Computed values

With r2SCAN meta-GGA, we obtain for KNdW2O8 (C2/m) (at 300 K) an intragrain lattice thermal conductivity along a for a grain size of 100 nm of 2.2 W/m-K, a κL along b in a single 100 nm grain of 1.9 W/m-K and a lattice thermal conductivity κL of an individual 100 nm crystallite along the c axis of 2.1 W/m-K.
Calculations on a barium-for-cesium substitution (BaCs) in CsKS3Zr (#15) with DD-RSH-CAM (remark: further charges may be stable) yield a charge-state transition level (+/0) referenced to the VBM of 3.24 eV and a charge-state transition level (+/0) under the CBM of 0.77 eV.
Calculations on H8NaRb3Zn2 (#164) with HSE06 hybrid DFT yield a calculated smallest valence-to-conduction band separation at the same k-point of 5.02 eV and a calculated Eg (with SOC) of 4.96 eV.
With r2SCAN meta-GGA, we obtain for NbMn4Mo5 (P4/mmm) (remark: doubtful) a K0 of 154 GPa.
With r2SCAN meta-GGA, we obtain for Au13Ge2 (P-1) an average Bader charge of Au of -0.10 e and an average Bader charge of Ge of 0.62 e.
Calculations on HgGe4O2N4 (P-6) (temperature: 300) with Boltzmann equation in PET-MAD, on a structure that the potential relaxed and DFT didn't yield a fractional contribution of the wave-like channel to κph at T = 300 K from the BTE using a machine-learning potential (MLP) of 6.52 %, a τ_4ph⁻¹/τ_tot⁻¹ for heat-carrying phonons at T = 300 K (machine-learned potential, Boltzmann equation) of 11.1 %, a phonon mean free path at 50% cumulative lattice thermal conductivity at 300 K (BTE, machine-learning potential) of 19.6 nm, a 300 K lattice thermal conductivity (LTC) along a from the Peierls–Boltzmann equation using a machine-learned potential of 2.07 W/m-K, a κ_lat along the b axis at 300 K from the phonon Boltzmann equation with a machine-learned potential of 2.07 W/m-K and a κph ∥ c (300 K, BTE, ML potential) of 20.91 W/m-K.
With r2SCAN meta-GGA, we obtain for Be2GeSiP4 (I-4) a NLO coefficient d_powder of 22.5 pm/V, a maximum SHG coefficient d for parallel pump and harmonic polarizations of 30.8 pm/V and a Miller's rule coefficient Δ of 0.042 pm/V.
Calculations on MgNOY (#123) with DFT (PBEsol) yield a mean atomic volume of 13 Å3/atom.